At the r²SCAN+U fit to orders level, NiMn<sub>2</sub>O<sub>4</sub> (space group P4<sub>1</sub>22) (transition: Curie) shows a mean-field Curie temperature by the fit to orders of 248 K, a Curie-Weiss temperature by the fit to orders of -36 K, a magnon bandwidth by the fit to orders of 72 meV and a spin-wave stiffness by the fit to orders of 116 meV Å². In the lab, NiMn2O4 (Fd-3m) shows a Curie-Weiss temperature of -392 K.